Q: What does r²SCAN give for MgAs2 in Pna21?
A: The unit-cell volume is 322.8 Å³ and the number of formula units Z is 4.

Q: What does PBE+D3 give for GaAs (gallium(III) arsenide)?
A: The cell volume V (8 atoms) is 190.1 Å³ and the volume per atom is 23.76 Å³.

Task: estimate the MACE-MPA-0 (machine-learned potential) result for cubic ordered AlAs0.25P0.75 in P-43m, #215.
Answer: cell volume V 170.3 Å³ and number of atoms in the cell 8

Task: estimate the PET-OMat-S (machine-learned potential) result for tetragonal CsRb3Se2 in P-4m2, #115.
Answer: unit cell volume 278.7 Å³ and number of formula units Z 1

Task: estimate the r²SCAN result for RbPu(AsO4)2 in P-1.
Answer: unit cell volume 217.9 Å³, number of formula units Z 1 and volume per atom 18.16 Å³

Q: What does r²SCAN give for Cs2BeHfO4 in I-4?
A: The volume of the unit cell (16 atoms) is 286.2 Å³.

Q: What does r2SCAN+U give for double perovskite Sr2FeIrO6 in C2/m, #12?
A: The unit cell volume (Z = 2) is 243.6 Å³ and the volume per atom is 12.18 Å³.

Q: What does PET-OMAD-S (machine-learned potential) give for trigonal CsHf2N3 in P-3m1, #164?
A: The unit cell volume is 88.86 Å³, the number of atoms in the cell is 6 and the volume per atom is 14.81 Å³.

Q: What does PBEsol give for tetragonal Li2TaNbO6 in P4/m, #83?
A: The conventional cell volume is 112.6 Å³ and the number of formula units Z is 1.

Task: estimate the PET-OMat-S (machine-learned potential) result for tetragonal LiGaSe2 (LGSe) in I-42d, #122.
Answer: conventional cell volume (Z = 4) 384.9 Å³

Task: estimate the r2SCAN+rVV10 result for double perovskite Cs2BiCuCl6 in Fm-3m.
Answer: unit cell volume (40 atoms) 1127 Å³

Task: estimate the SevenNet-0 (machine-learned potential) result for monoclinic BaSrCdSb2 in Cm, #8 (remark: doubtful: it relaxed to a cell whose proportions differ from the given one's by over 8%).
Answer: conventional cell volume 750.5 Å³ and number of formula units Z 4

Task: estimate the r2SCAN+rVV10 result for HfBr3 in P63/mcm.
Answer: unit cell volume 238.6 Å³, number of formula units Z 2 and volume per atom 29.83 Å³

Q: What does PET-OMat-S (machine-learned potential) give for tetragonal SrMgAuSi2 in I-4m2, #119?
A: The cell volume V is 207.5 Å³, the number of atoms in the cell is 10 and the volume per atom is 20.75 Å³.

Task: estimate the PBE+D3 result for rhombohedral Sn3SSe5 in R3, #146.
Answer: volume of the conventional unit cell (hexagonal axes, 27 atoms) 721.4 Å³

Task: estimate the SevenNet-l3i5 (machine-learned potential) result for monoclinic Cu2As2O7 (copper(II) pyroarsenate) in C2, #5 (remark: not the ground state).
Answer: volume of the conventional unit cell (Z = 2) 290.0 Å³

Q: What does r²SCAN give for hexagonal AuGaO2 in P63/mmc, #194?
A: The unit cell volume is 96.72 Å³ and the number of atoms in the cell is 8.

Q: What does MACE-MPA-0 (machine-learned potential) give for monoclinic CoPtNi2 in C2/m, #12?
A: The unit cell volume is 98.58 Å³ and the number of formula units Z is 2.

Q: What does PBEsol give for orthorhombic Y2Sc3N5 in Immm, #71?
A: The unit-cell volume is 249.3 Å³ and the number of formula units Z is 2.

Task: estimate the r²SCAN result for NaNbN2 in R-3m.
Answer: cell volume (hexagonal axes) 144.0 Å³, number of formula units Z 3 and volume per atom 12.00 Å³

Q: What does r²SCAN give for Ba6NiPdAu2 in R3?
A: The cell volume V (hexagonal axes, Z = 3) is 1239 Å³.

Q: What does r²SCAN give for tetragonal EuNiZnAl2 in I4mm, #107?
A: The cell volume V is 183.0 Å³ and the number of formula units Z is 2.

Q: What does r2SCAN+rVV10 give for tetragonal Cs4H2S in I-42d, #122?
A: The unit cell volume is 972.2 Å³ and the number of atoms in the cell is 28.

Q: What does vdW-DF2 give for orthorhombic Ba3GeS5 in Pnma, #62?
A: The volume of the conventional unit cell (Z = 4) is 1085 Å³ and the volume per atom is 30.14 Å³.